CsTaSb2 in #140 / r2SCAN+rVV10 / cell volume V: 610.9 Å³ / number of formula units Z: 4
Hg3In2Se6 in R3 / r2SCAN+rVV10 / cell volume V (hexagonal axes, Z = 3): 951.7 Å³ / volume per atom: 28.84 Å³
ZnHgSeTe in R3m / SevenNet-0 (machine-learned potential) / cell volume V (hexagonal axes): 721.0 Å³ / number of formula units Z: 6 / volume per atom: 30.04 Å³
Ti2Co3NiAl10 in #38 / GGA-PBEsol / cell volume V (32 atoms): 431.9 Å³
SnCd3Se3Te in #99 / rev-vdW-DF2 / cell volume V (Z = 1): 203.7 Å³
Mo2Re in Fmmm / PET-OMat-S (machine-learned potential) / cell volume V (12 atoms): 186.5 Å³
La3RhSe2 in #71 / r²SCAN / cell volume V: 339.8 Å³ / number of atoms in the cell: 12
MnIn in P4/mmm / MACE-MPA-0 (machine-learned potential) / cell volume V: 35.57 Å³ / number of formula units Z: 1
MgPb3Sn2Se6 in #156 / r²SCAN / cell volume V: 327.0 Å³ / number of atoms in the cell: 12 / volume per atom: 27.25 Å³
NiAl in #59 / DFT-LDA / cell volume V (4 atoms): 47.39 Å³
Ba2SrTi3O9 in #25 / SevenNet-0 (machine-learned potential) / cell volume V: 197.8 Å³ / number of formula units Z: 1 / volume per atom: 13.18 Å³
Zr2TiSi3O12 in #3 / rigid-ion Morse (force field) / cell volume V (18 atoms): 281.4 Å³
HgInBiSe in R3m / PET-OMAD-S (machine-learned potential) / cell volume V (hexagonal axes): 401.1 Å³ / number of atoms in the cell: 12 / volume per atom: 33.42 Å³
TaW2CoB3 in Cmcm / r²SCAN / cell volume V (Z = 4): 292.6 Å³
NaTaO2 in P63/mmc / DFT-LDA / cell volume V: 84.00 Å³ / number of atoms in the cell: 8 / volume per atom: 10.50 Å³
Ba3As2O in #99 / r2SCAN+rVV10 / cell volume V (6 atoms): 179.8 Å³